First-principles data

## NiMoO4 (P-1)
r²SCAN+U+rVV10 results
unit cell volume (Z = 4): 294.7 Å³

## InGaO<sub>3</sub> (R32)
DFT-PBE results
unit cell volume (hexagonal axes): 349.4 Å³
number of atoms in the cell: 30
volume per atom: 11.65 Å³

## NbRe<sub>2</sub>Al (Fm-3m)
DFT-r2SCAN results
unit cell volume: 244.0 Å³
number of formula units Z: 4

## marcasite-type NiSe<sub>2</sub> (Pnnm)
OFR2 results
unit cell volume (Z = 2): 104.9 Å³
volume per atom: 17.49 Å³

## cubic PbHfO<sub>3</sub> (Pm-3m)
CHGNet 0.3.0 (machine-learned potential) results
unit cell volume: 71.68 Å³
number of formula units Z: 1
volume per atom: 14.34 Å³

## TiCoPt2Al2 (Amm2)
DFT-PBE results
unit cell volume: 171.5 Å³
number of atoms in the cell: 12
volume per atom: 14.29 Å³

## Li<sub>2</sub>HgSiSSe<sub>3</sub> (Cm)
DFT-PBEsol results
unit cell volume (Z = 2): 362.0 Å³

## KTaO<sub>3</sub> (R-3)
DFT-r2SCAN results
unit cell volume (hexagonal axes, 30 atoms): 458.4 Å³